First-principles data

Mn2 Pd8 Sn1 (C2/m) / r2SCAN / average volume per atom 15.3 Å^3/atom
Y4Rh2Pt (R-3m) / r2SCAN / shear modulus of elasticity 36.9 GPa / Young's modulus 97.7 GPa / Poisson's coefficient ν 0.32 / density 7.86 g cm⁻³ / bulk modulus (K) 92.5 GPa / universal anisotropy index A^U 1.2
Ag1 La2 N1 Ru1 (P4/mmm) / r2SCAN / ρλ along the worst axis 18.7 ×10⁻¹⁶ Ω m²
ScTiCoNiAs2 (R3m) / Meep, on r2SCAN with the gap of HSE06 / wire-grid extinction ratio (ER) at λ = 365 nm 49.3 dB / 365 nm transmittance as a wire-grid polarizer 59 %
Ag2CO3 (P21/m) / r2SCAN / shear modulus of elasticity 16.7 GPa / Young's modulus 46.2 GPa / Poisson's coefficient ν 0.38 / density 6.10 g cm⁻³ / bulk modulus (K) 46.5 GPa / universal anisotropy index A^U 5.8 [observed: density = 6077 kg/m³ (298 K)]
Ta5W3 (P4/mmm), (214) surface / r2SCAN+rVV10 / vacuum work function 4.11 eV
C2 Cl2 O4 Pb2 (C2/m) / r2SCAN / Pb phonon band center 63 cm^-1 / C phonon band center 956 cm^-1 / O phonon band center 499 cm^-1 / Cl phonon band center 128 cm^-1
H8 Pb8 Se1 Te3 (C2/m) / AM05 (remark: doubtful: it includes the strain energy of another functional's geometry) / enthalpy of formation 0.06 eV/atom